DFT results

Within r²SCAN, orthorhombic LaMgB3O7 (Cmme) (for T = 600 K) is found to have a median mean free path Λ of thermal energy carriers of 3.6 nm, a median vg of heat-carrying phonons of 3.4 km/s and a median τph (heat carriers) of 1.7 ps.

Within r²SCAN, Sr2Cu2HfS5 (C2/m) (at 300 K) is found to have a median mean free path Λ of thermal energy carriers of 12 nm, a median vg of heat-carrying phonons of 2.1 km/s and a median τph (heat carriers) of 6.1 ps.

orthorhombic AgGaSeS (I212121) (for T = 300 K) was studied in r²SCAN, where its median mean free path Λ of thermal energy carriers equals 3.2 nm, its median vg of heat-carrying phonons equals 1.4 km/s and its median τph (heat carriers) equals 2.0 ps.

Within r²SCAN, Ti2InN MAX phase (for T = 300 K) is found to have a median mean free path Λ of thermal energy carriers of 31 nm, a median vg of heat-carrying phonons of 3.0 km/s and a median τph (heat carriers) of 14 ps.

Within r2SCAN+U, LiFeSi2O6 pyroxene (P21/c) (for T = 600 K) is found to have a median mean free path Λ of thermal energy carriers of 6.0 nm, a median vg of heat-carrying phonons of 3.7 km/s and a median τph (heat carriers) of 1.4 ps.

monoclinic RbZn(HSeO3)2Cl (P2/c) (for T = 300 K) was studied in r²SCAN, where its median mean free path Λ of thermal energy carriers equals 12 nm, its median vg of heat-carrying phonons equals 1.7 km/s and its median τph (heat carriers) equals 5.9 ps.

orthorhombic BaCr2O4 (Pmmn) (for T = 600 K) was studied in r2SCAN+U, where its median mean free path Λ of thermal energy carriers equals 10 nm, its median vg of heat-carrying phonons equals 3.7 km/s and its median τph (heat carriers) equals 2.5 ps.

Within r2SCAN+rVV10, rhombohedral TlBiPo2 (R-3m) (for T = 300 K) is found to have a median mean free path Λ of thermal energy carriers of 6.5 nm, a median vg of heat-carrying phonons of 1.3 km/s and a median τph (heat carriers) of 4.7 ps.

orthorhombic BiSeCl (Pnma) (for T = 300 K) was studied in r2SCAN+rVV10, where its median mean free path Λ of thermal energy carriers equals 11 nm, its median vg of heat-carrying phonons equals 1.3 km/s and its median τph (heat carriers) equals 9.8 ps.

Within r²SCAN, orthorhombic Ca2CuCoN2 (Pmmm) (for T = 600 K) is found to have a median mean free path Λ of thermal energy carriers of 9.4 nm, a median vg of heat-carrying phonons of 3.6 km/s and a median τph (heat carriers) of 2.8 ps.

orthorhombic NaCdPO4 (Pnma) (for T = 600 K) was studied in r²SCAN, where its median mean free path Λ of thermal energy carriers equals 8.2 nm, its median vg of heat-carrying phonons equals 2.5 km/s and its median τph (heat carriers) equals 3.0 ps.

monoclinic ScGaAl2O6 (C2/c) (for T = 600 K) was studied in r²SCAN, where its median mean free path Λ of thermal energy carriers equals 25 nm, its median vg of heat-carrying phonons equals 4.4 km/s and its median τph (heat carriers) equals 4.9 ps.

Within r²SCAN, BaMg2Ga2N4 (Cm) (at 300 K) is found to have a median mean free path Λ of thermal energy carriers of 84 nm, a median vg of heat-carrying phonons of 3.4 km/s and a median τph (heat carriers) of 22 ps.

V2OF4 (C2/c) (at 300 K) was studied in r2SCAN+U, where its median mean free path Λ of thermal energy carriers equals 37 nm, its median vg of heat-carrying phonons equals 3.3 km/s and its median τph (heat carriers) equals 9.0 ps.

BaMn(BO3)2 (R-3) (at 600 K) was studied in r2SCAN+U, where its median mean free path Λ of thermal energy carriers equals 12 nm, its median vg of heat-carrying phonons equals 3.2 km/s and its median τph (heat carriers) equals 4.6 ps.

Within r2SCAN+U, cubic CaCu3Fe2Sb2O12 (Pn-3) (for T = 300 K) is found to have a median mean free path Λ of thermal energy carriers of 60 nm, a median vg of heat-carrying phonons of 3.8 km/s and a median τph (heat carriers) of 13 ps.

Within r²SCAN, V3S (I-42m) (at 600 K) is found to have a median mean free path Λ of thermal energy carriers of 30 nm, a median vg of heat-carrying phonons of 3.9 km/s and a median τph (heat carriers) of 5.8 ps.

Within r2SCAN+rVV10, orthorhombic SrCaMgAs2 (Cmc21) (for T = 600 K) is found to have a median mean free path Λ of thermal energy carriers of 12 nm, a median vg of heat-carrying phonons of 2.4 km/s and a median τph (heat carriers) of 4.3 ps.

orthorhombic NiScGaO4 (Imma) (for T = 600 K) was studied in r2SCAN+U, where its median mean free path Λ of thermal energy carriers equals 77 nm, its median vg of heat-carrying phonons equals 3.9 km/s and its median τph (heat carriers) equals 17 ps.

Within r2SCAN+rVV10, BaSr2CaTe4 (P2/m) (at 300 K) is found to have a median mean free path Λ of thermal energy carriers of 28 nm, a median vg of heat-carrying phonons of 1.7 km/s and a median τph (heat carriers) of 15 ps.

monoclinic Mg2Ge2As3P (C2) (for T = 300 K) was studied in r²SCAN, where its median mean free path Λ of thermal energy carriers equals 180 nm, its median vg of heat-carrying phonons equals 2.6 km/s and its median τph (heat carriers) equals 60 ps.

hexagonal BaCl2 (P-62m) (for T = 300 K) was studied in r2SCAN+rVV10, where its median mean free path Λ of thermal energy carriers equals 9.9 nm, its median vg of heat-carrying phonons equals 2.0 km/s and its median τph (heat carriers) equals 4.8 ps.

Within r²SCAN, orthorhombic ordered Cd0.5Zn0.5O (Pna21) (for T = 300 K) is found to have a median mean free path Λ of thermal energy carriers of 47 nm, a median vg of heat-carrying phonons of 2.0 km/s and a median τph (heat carriers) of 24 ps.

tetragonal Mg14ZnNiO16 (P4/mmm) (for T = 300 K) was studied in r2SCAN+U, where its median mean free path Λ of thermal energy carriers equals 220 nm, its median vg of heat-carrying phonons equals 5.8 km/s and its median τph (heat carriers) equals 42 ps.

Within r²SCAN, rhombohedral ZnSc2GeO6 (R3) (for T = 300 K) is found to have a median mean free path Λ of thermal energy carriers of 51 nm, a median vg of heat-carrying phonons of 3.6 km/s and a median τph (heat carriers) of 11 ps.

palladseite (Pd17Se15) (for T = 300 K) was studied in r²SCAN, where its median mean free path Λ of thermal energy carriers equals 54 nm, its median vg of heat-carrying phonons equals 1.9 km/s and its median τph (heat carriers) equals 23 ps.

Within r²SCAN, MoNi4 (I4/m) (at 600 K) is found to have a median mean free path Λ of thermal energy carriers of 7.0 nm, a median vg of heat-carrying phonons of 2.6 km/s and a median τph (heat carriers) of 3.0 ps.

Within r²SCAN, tetragonal CuCdF4 (I4/mcm) (for T = 300 K) is found to have a median mean free path Λ of thermal energy carriers of 23 nm, a median vg of heat-carrying phonons of 2.4 km/s and a median τph (heat carriers) of 8.3 ps.

Within r²SCAN, tetragonal CuIn2PS2 (I-4m2) (for T = 300 K) is found to have a median mean free path Λ of thermal energy carriers of 170 nm, a median vg of heat-carrying phonons of 2.4 km/s and a median τph (heat carriers) of 83 ps.

Within r2SCAN+U, tetragonal CaMg6NiO8 (P4/mmm) (for T = 300 K) is found to have a median mean free path Λ of thermal energy carriers of 97 nm, a median vg of heat-carrying phonons of 5.3 km/s and a median τph (heat carriers) of 20 ps.

AgZn2GaSe4 (I-42m) (at 300 K) was studied in r²SCAN, where its median mean free path Λ of thermal energy carriers equals 69 nm, its median vg of heat-carrying phonons equals 2.0 km/s and its median τph (heat carriers) equals 36 ps.

trigonal BaFeRhO6 (P312) (for T = 300 K) was studied in r2SCAN+U, where its median mean free path Λ of thermal energy carriers equals 18 nm, its median vg of heat-carrying phonons equals 2.7 km/s and its median τph (heat carriers) equals 8.2 ps.